Calculations on ordered CdTe$_{0.75}$Se$_{0.25}$ (space group Pmm2, no. 25) with r²SCAN+rVV10 yield a specific heat c$_v$ at 298 K of 0.213 J g⁻¹ K⁻¹.

With r²SCAN+rVV10, we obtain for Ca$_2$GeBr$_6$ (space group P$\bar{3}$1m, no. 162) a specific heat c$_v$ at 298 K of 0.344 J g⁻¹ K⁻¹.

Calculations on cubic rubidium sodium rhodium fluoride Rb2NaRhF6 (space group Fm-3m) with r2SCAN yield a specific heat c$_v$ at 298 K of 0.532 J g⁻¹ K⁻¹.

Calculations on Ag2BiInS4 (space group Pmn21) with r²SCAN+rVV10 yield a specific heat c$_v$ at 298 K of 0.280 J g⁻¹ K⁻¹.

Calculations on BaCdAsF (space group P4/nmm) with r2SCAN yield a specific heat c$_v$ at 298 K of 0.278 J g⁻¹ K⁻¹.

Calculations on Mg$_4$P$_6$ON$_{12}$ (space group I$\bar{4}$3m, no. 217) with r2SCAN yield a specific heat c$_v$ at 298 K of 0.700 J g⁻¹ K⁻¹.

With r2SCAN, we obtain for NaSrBO3 (space group P21/c) a specific heat c$_v$ at 298 K of 0.630 J g⁻¹ K⁻¹.

With r2SCAN, we obtain for ScAsO3 (space group R3m) a specific heat c$_v$ at 298 K of 0.565 J g⁻¹ K⁻¹.

Calculations on Zn$_4$B$_6$O$_{12}$S (space group I$\bar{4}$3m, no. 217) with r2SCAN yield a specific heat c$_v$ at 298 K of 0.592 J g⁻¹ K⁻¹.